First-principles data

Crystal  Symmetry  Method  Average electron effective mass [mₑ]
strontium gold tin selenide SrAu2SnSe4  #23  DFT (r2SCAN)  0.57
BaTe3S6  #36  r²SCAN+rVV10  0.58